First-principles data

When LaCu₂ (P6/mmm) is calculated with PBE, the volume of the unit cell (Z = 1) is 62.97 Å³.
When AgAu₅P (P4/mmm) is calculated with PBEsol, the volume of the unit cell (Z = 1) is 121.0 Å³.
When ordered Ga₀.₆Al₀.₄As (C2) is calculated with r2SCAN, the volume of the unit cell is 456.2 Å³ and the number of atoms in the cell is 20.
When Al₅In₃Ga₄As₁₂ (P1) is calculated with PET-OMat-S (machine-learned potential), the volume of the unit cell is 600.6 Å³ and the number of atoms in the cell is 24.
When TiSiO₄ (C222₁) is calculated with PBEsol, the volume of the unit cell (Z = 4) is 492.9 Å³.
When Ga₄B₂PSb₅ (P3m1) is calculated with MACE-MPA-0 (machine-learned potential), the volume of the unit cell is 289.0 Å³ and the number of atoms in the cell is 12.
When Al₄P₂AsSb (Pmm2) is calculated with PBEsol, the volume of the unit cell is 184.4 Å³ and the number of atoms in the cell is 8.
When VO₂ (Fmm2) is calculated with rVV10, the volume of the unit cell (12 atoms) is 128.3 Å³.
When LuPtSn (P6̄2m) is calculated with PBE, the volume of the unit cell is 191.5 Å³, the number of formula units Z is 3 and the volume per atom is 21.28 Å³.
When Sc2O3 (R-3) is calculated with PBEsol, the volume of the unit cell (hexagonal axes, 30 atoms) is 364.0 Å³.
We ran r2SCAN+U+rVV10 on Ni₂SiO₄ (Cmmm) and found that its volume of the unit cell is 135.1 Å³ and its number of formula units Z is 2.
We ran HSE06+D3 on Hf4S5SeTe2 (Pm) and found that its volume of the unit cell is 306.8 Å³ and its number of formula units Z is 1.
We ran MACE-MPA-0 (machine-learned potential) on WNi₃Zn₂ (P4/mmm) and found that its volume of the unit cell is 74.86 Å³, its number of formula units Z is 1 and its volume per atom is 12.48 Å³.
When MoSi2-type Cr₂Al is calculated with HSE06, the volume of the unit cell (6 atoms) is 73.21 Å³ and the volume per atom is 12.20 Å³.
We ran PET-MAD-S 1.6 (machine-learned potential) on WO₂ (Fm3̄m) and found that its volume of the unit cell is 115.4 Å³, its number of formula units Z is 4 and its volume per atom is 9.617 Å³.
We ran PBEsol on SrMgSn (Pnma) and found that its volume of the unit cell (12 atoms) is 344.5 Å³.
When K₄H₃F (I4/mmm) is calculated with WC, the volume of the unit cell (Z = 2) is 331.2 Å³.
We ran PET-OMat-S+D3(BJ) (machine-learned potential) on B3 ZnO and found that its volume of the unit cell (8 atoms) is 97.00 Å³.
We ran PET-OMat-S (machine-learned potential) on ScAl₄Sb₃P₂ (P1) and found that its volume of the unit cell (10 atoms) is 270.1 Å³ and its volume per atom is 27.01 Å³.
We ran LAK on Pb₄Ga₄GeS₁₂ (P4̄2₁c) and found that its volume of the unit cell (42 atoms) is 1070 Å³.
When ordered ScSe₀.₅S₀.₅ (P6₃/mmc) is calculated with PET-OMat-S (machine-learned potential), the volume of the unit cell is 153.4 Å³ and the number of atoms in the cell is 8.
We ran r2SCAN+rVV10 on CsBa2Cl5 (P21/c) and found that its volume of the unit cell (Z = 4) is 1028 Å³ and its volume per atom is 32.14 Å³.
When CaHgBr₃ (R3c) is calculated with PBEsol, the volume of the unit cell (hexagonal axes) is 952.0 Å³, the number of formula units Z is 6 and the volume per atom is 31.73 Å³.
When Pd₂Al (P6₃/mmc) is calculated with PBEsol, the volume of the unit cell is 85.76 Å³ and the number of formula units Z is 2.